[r²SCAN+rVV10] RbTl2VSe4 in I-42m: electron density-of-states effective mass = 6.0 m0, N_c at 300 K = 3.7e+20 cm^-3, CB1–CB2 separation = 0.00 eV, m_h* = 0.79 m0, density of states effective mass of holes = 1.7 m0, 300 K effective density of valence-band states N_V = 5.5e+19 cm^-3